Simulation summary

1. BeO (F-43m), -3% biaxial strain in the (001) plane: DFT (PBEsol) lowest zone-centre optic mode frequency (negative when imaginary) 751.4 cm-1, mean high-frequency relative permittivity 3.131, orientation-averaged phonon thermal conductivity at 300 K 485.8 W/m·K, lattice contribution to the thermal conductivity normal to the c axis at 300 K 491.5 W/m·K, c-axis lattice thermal conductivity at 300 K 474.5 W/m·K, isotopically pure lattice thermal conductivity κ_pure at 300 K, averaged over x, y and z 497.5 W/m·K; vs experiment: unstrained BeO (P63mc): thermal conductivity 272 W/(m K) (300 K, 99.5% BeO); unstrained BeO (beryllia, P63mc): thermal conductivity 260 W/(m K) (298 K); unstrained BeO (bromellite, P63mc): thermal conductivity 370 W/(m K) (in the basal plane); unstrained BeO (wurtzite, P63mc): electronic permittivity 2.95
2. Pt2Ag2Ta (Cm): r²SCAN-L average DOS within approximately ±0.4 eV of the Fermi level 0.394 states/eV per atom, energy of mixing ΔE_mix (reference states: TaAg4 and TaPt4, both in space group I4/m) -160.4 meV atom⁻¹
3. IrSrGe3 (I4mm), in the unit cell of SrNiGe3: r2SCAN meta-GGA average DOS within approximately ±0.2 eV of the Fermi level 0.315 states/eV per atom, ħω_p (directional average) 4.280 eV, Drude plasma frequency for light polarized in the basal plane 3.901 eV, Drude plasma frequency for light polarized along c 4.952 eV, orientationally averaged ρλ figure of merit 18.90 10⁻¹⁶ Ω m², in-plane ρλ product 23.24 10⁻¹⁶ Ω m²
4. TcCs2OF5 (I4mm): r2SCAN meta-GGA volume per atom 20.9 Å^3/atom
5. ZnAu2Ca2 (Immm): r2SCAN meta-GGA elastic modulus c11 93.9 GPa, elastic modulus c12 66.9 GPa, elastic modulus c13 43.9 GPa, elastic modulus c22 84.2 GPa, elastic modulus c23 42.2 GPa, elastic modulus c33 83.8 GPa
6. (001) TlBeBr3 surface (C2/m), t_film = 16.3 Å: HISS+SOC surface electron affinity 3.00 eV
7. Mo3VN4 (P-6m2), [0001], [1-100] shear strain component = +1.2%: HSE06 hybrid DFT calculated band-gap energy 0.00 eV
8. PtBa2 (Fm-3m): r2SCAN meta-GGA 5p-projected electron count per Ba site in the occupied bands 6.0, mean energy of the filled barium 5p states measured from the Fermi level -14.27 eV, 5d-projected electron count per Pt site in the occupied bands 9.5, mean energy of the filled platinum 5d states measured from the Fermi level -2.86 eV
9. Ca3Ge2As4 (P21/c), N on As's site, site 4e at 0.03 0.69 0.22: r²SCAN with HSE06 band edges emission FWHM at 300 K for hole capture in charge state -2 0.33 eV
10. NiPtCo (P-6m2): EAM (force field) volume per atom 11.8 Å^3/atom
11. ZnCuRhTi (I-4m2): r2SCAN meta-GGA electronic DOS at the Fermi energy 0.28 per eV per atom
12. C14H17BrN2 (P21): r²SCAN+rVV10 avg. Bader charge (C) 0.01 e, avg. Bader charge (H) 0.17 e, avg. Bader charge (N) -1.13 e, avg. Bader charge (Br) -0.73 e
13. MgCdHg2Se4 (P3m1): DFT (PBEsol) bulk modulus B 50 GPa
14. TaNiRuZn (F-43m): r2SCAN meta-GGA net spin moment with SOC 0.05 μB per formula unit
15. ordered Cd0.8Hg0.2S0.2Se0.8 (R3m), (0001) in-plane biaxial strain of +1.6%, no out-of-plane cell relaxation: HSE06 hybrid DFT lowest zone-centre optic mode frequency (negative when imaginary) 23.14 cm-1
16. GaCu4Pt5 (P4/mmm): r2SCAN meta-GGA interband part of Im ε(ω) at a photon energy of 0.5 eV 58, interband part of Im ε(ω) at a photon energy of 0.75 eV 39, interband part of Im ε(ω) at a photon energy of 1 eV 30, interband part of Im ε(ω) at a photon energy of 1.25 eV 22, interband part of Im ε(ω) at a photon energy of 1.5 eV 20, interband part of Im ε(ω) at a photon energy of 2 eV 16
17. Zn3BeTe4 (P-43m), F on Te's site: r²SCAN+rVV10 with HSE06 band edges zero-phonon line energy E_ZPL for capture of a hole by the defect with charge 0 1.67 eV, reorganisation energy λ for hole capture by a centre of charge 0 1.16 eV, average phonon energy ⟨ħω⟩ for hole trapping at a defect of charge 0 14 meV, S (Huang–Rhys, lower bound) for h⁺ capture at q = 0 80.8, classical barrier height Eb for nonradiative h⁺ capture at q = 0 0.06 eV
18. zinc-blende CdTe (F-43m), +4.5% shear strain between [001] and [110]: MS0 ΔE vs. the undeformed cell 4.633 meV atom⁻¹, shear stress τ 0.955 GPa
19. Fe2BiCaO6 (R3): r²SCAN+U net magnetic moment μ 0.10 μB/atom
20. Bi2Sr3 (R-3c): r²SCAN+rVV10 energy above the convex hull 100 meV atom⁻¹, energy of cohesion 3.20 eV per atom, density ρ 4.96 g cm⁻³, formation energy with SOC -1.000 eV per atom
21. ordered Sr2AsCl0.5Br0.5 (P2/m): DFT (PBEsol) calculated band-gap energy 1.23 eV
22. Al2PdIrFe2Ti2 (P-4m2): r2SCAN meta-GGA N(EF) with SOC 0.34 per eV per atom
23. Y2Pt3PdGa2 (P3m1): MACE-MPA-0 (machine-learned potential) lowest zone-centre optic mode frequency (negative when imaginary) 56.68 cm-1
24. La2W2Si2C (C2/m): r2SCAN meta-GGA elastic modulus c44 97.8 GPa, elastic modulus c55 56.1 GPa, elastic modulus c66 75.9 GPa, elastic modulus c15 10.2 GPa, elastic modulus c25 -13.5 GPa, elastic modulus c35 -24.1 GPa
25. RhNiMnGe (I-4m2): r²SCAN + SOC Ni orbital magnetic moment (spin quantization axis along c) 0.029 Bohr magnetons, local orbital moment on Ni for spin quantisation along the a axis 0.017 Bohr magnetons
26. Ti4LaS8 (R-3m): r2SCAN meta-GGA calculated band-gap energy 0.00 eV
27. Au2PuSi2 (I4/mmm): r2SCAN meta-GGA ρλ along the worst axis 23.8 ×10⁻¹⁶ Ω m²
28. Ni2CuS4 (Cmmm): r2SCAN meta-GGA ρλ along the worst axis 77.2 ×10⁻¹⁶ Ω m²
29. wolframite-type MgWO4 (P2/c), +1% biaxial strain in the (001) plane: HSE06 hybrid DFT CBM effective mass 2.01 m0
30. junction between La0.5Y0.5Al0.75In0.25O3 and LaGa0.5Sc0.5O3, coherently strained to (001)-oriented NaNbO3: a dielectric-dependent hybrid + SOC (remark: this method failed a lab check: barrier for electrons) conduction band offset (LaGa0.5Sc0.5O3 relative to La0.5Y0.5Al0.75In0.25O3) -0.025 eV
31. Ga6Fe6Sc (Immm): r2SCAN meta-GGA (remark: metallic, and in good metals electrons carry most of the heat) B/G 1.84, speed of longitudinal sound waves 5.60 km s⁻¹, speed of sound (transverse waves) 3.14 km s⁻¹, vm 3.50 km s⁻¹, Debye characteristic temperature 434 K, minimum lattice contribution to the thermal conductivity 1.1 W/m·K
32. YCoC6N6 (P6_3/mmc): r2SCAN meta-GGA rms displacement of Y along c at 298 K 0.085 Å, square root of the mean-square displacement (MSD) of Y along an axis normal to c at 298 K 0.088 Å, rms displacement of Co along c at 298 K 0.081 Å, square root of the mean-square displacement (MSD) of Co along an axis normal to c at 298 K 0.090 Å, rms displacement of C along c at 298 K 0.113 Å, square root of the mean-square displacement (MSD) of C along an axis normal to c at 298 K 0.129 Å